We ran r²SCAN+U on VTl2F5 (C2/c, No. 15) and found that its hole eff. mass (13° from bc-plane normal) is 13 mₑ, its b-axis hole mass m_h,b is 28 mₑ and its hole effective mass m_h* at 13° from [001] is 40 mₑ.